Q: What does PBE give for orthorhombic thallium lead iodide (TlPbI3) (Cmcm, orthorhombic)?
A: The volume of the unit cell is 872.3 Å³ and the number of formula units Z is 4.

Task: estimate the LDA result for PbFCl-type lanthanum fluoride selenide.
Answer: volume of the unit cell (6 atoms) 116.3 Å³

Task: estimate the r2SCAN result for trigonal CuAsSe (P-3m1, trigonal).
Answer: volume of the unit cell (Z = 2) 128.9 Å³ and volume per atom 21.48 Å³

Q: What does HSE06+D3(BJ) give for trigonal NbMoS3Se (P3m1, trigonal)?
A: The volume of the unit cell (Z = 1) is 107.2 Å³.

Q: What does BEEF-vdW give for α-cristobalite silica?
A: The volume of the unit cell (12 atoms) is 173.6 Å³ and the volume per atom is 14.47 Å³.

Q: What does PBEsol give for rhombohedral NiMn (R-3m, rhombohedral) (remark: doubtful)?
A: The volume of the unit cell (hexagonal axes, Z = 3) is 61.76 Å³.

Q: What does r2SCAN give for cubic MgCu2Zn (Fm-3m, cubic)?
A: The volume of the unit cell is 216.5 Å³, the number of formula units Z is 4 and the volume per atom is 13.53 Å³.

Q: What does PBEsol give for rhombohedral copper(II) hexafluorozirconate (CuZrF6) (R-3, rhombohedral)?
A: The volume of the unit cell (hexagonal axes) is 364.3 Å³ and the number of formula units Z is 3.

Task: estimate the r2SCAN result for rock-salt CaS (Fm-3m).
Answer: volume of the unit cell 185.6 Å³ and number of formula units Z 4

Q: What does PBEsol give for rhombohedral RbNaPtH2 (R3m, rhombohedral)?
A: The volume of the unit cell (hexagonal axes) is 362.7 Å³ and the number of atoms in the cell is 15.

Q: What does B3LYP give for tetragonal KCdCl2Br (P4/mmm, tetragonal)?
A: The volume of the unit cell (Z = 1) is 156.8 Å³ and the volume per atom is 31.37 Å³.

Task: estimate the r2SCAN result for orthorhombic AlRhZrO5 (Pbam, orthorhombic).
Answer: volume of the unit cell 330.6 Å³, number of atoms in the cell 32 and volume per atom 10.33 Å³

Q: What does r2SCAN give for orthorhombic Co2Ni (Immm, orthorhombic)?
A: The volume of the unit cell is 63.84 Å³ and the number of atoms in the cell is 6.

Task: estimate the PBEsol result for rhombohedral praseodymium aluminate.
Answer: volume of the unit cell (hexagonal axes) 320.4 Å³, number of atoms in the cell 30 and volume per atom 10.68 Å³

Q: What does HSE06 give for monoclinic In2GaAlP4 (Pm, monoclinic)?
A: The volume of the unit cell (8 atoms) is 184.0 Å³.

Task: estimate the PET-OMat-S (machine-learned potential) result for tetragonal Sc2Si (P4/nmm, tetragonal).
Answer: volume of the unit cell (6 atoms) 121.9 Å³

Task: estimate the SevenNet-0 (machine-learned potential) result for Hf2Zr5N7 (R-3m).
Answer: volume of the unit cell (hexagonal axes) 509.2 Å³, number of formula units Z 3 and volume per atom 12.12 Å³

Task: estimate the r2SCAN+U result for cubic thorium dioxide.
Answer: volume of the unit cell 175.8 Å³, number of atoms in the cell 12 and volume per atom 14.65 Å³

Q: What does PBE give for TiAl4 (C2/m)?
A: The volume of the unit cell is 167.3 Å³ and the number of formula units Z is 2.

Task: estimate the PET-OMat-S (machine-learned potential) result for cubic SnCoGe (F-43m, cubic).
Answer: volume of the unit cell (Z = 4) 209.3 Å³

Task: estimate the r2SCAN result for LaFe2Al9 (I41/amd).
Answer: volume of the unit cell 778.1 Å³ and number of atoms in the cell 48

Task: estimate the PBE result for orthorhombic Fe3CoPtNi (Amm2, orthorhombic).
Answer: volume of the unit cell (Z = 2) 147.3 Å³

Q: What does r2SCAN give for hexagonal Y2InSe (P6_3/mmc, hexagonal)?
A: The volume of the unit cell (8 atoms) is 215.0 Å³.

Task: estimate the EAM (force field) result for Fe2Pd3Au (P4/mmm).
Answer: volume of the unit cell 84.78 Å³ and number of atoms in the cell 6

Task: estimate the LDA result for rhombohedral Rb2FCl (R-3m, rhombohedral).
Answer: volume of the unit cell (hexagonal axes) 307.7 Å³, number of atoms in the cell 12 and volume per atom 25.64 Å³

Task: estimate the r2SCAN result for tetragonal YScZn6 (P4/mmm, tetragonal).
Answer: volume of the unit cell 141.4 Å³, number of atoms in the cell 8 and volume per atom 17.68 Å³

Q: What does r2SCAN give for monoclinic CdGaSiN3 (Cc, monoclinic)?
A: The volume of the unit cell is 281.7 Å³ and the number of formula units Z is 4.

Task: estimate the r2SCAN+rVV10 result for rhombohedral PbSbTeSeI (R-3m, rhombohedral).
Answer: volume of the unit cell (hexagonal axes, Z = 6) 1005 Å³ and volume per atom 33.49 Å³

Q: What does r2SCAN+rVV10 give for trigonal TlPbYBr6 (P-31c, trigonal)?
A: The volume of the unit cell (18 atoms) is 664.7 Å³.

Q: What does LDA give for hexagonal HfZr2 (P6/mmm, hexagonal)?
A: The volume of the unit cell (3 atoms) is 63.59 Å³ and the volume per atom is 21.20 Å³.

Task: estimate the HSE06+D3(BJ) result for triclinic GaClBr2 (P1, triclinic).
Answer: volume of the unit cell (Z = 2) 204.5 Å³

Q: What does PBEsol give for SrPbTi2O6 (Pmm2)?
A: The volume of the unit cell is 121.6 Å³ and the number of atoms in the cell is 10.